Computed values

AgAlGeSe4 [I-4, No. 82] was studied in r²SCAN, where its mean atomic volume equals 26.1 Å³/atom.
Within r²SCAN, the ZrCu2Cd(110) surface [Fm-3m, No. 225] is found to have a specific surface energy of 1.68 J/m².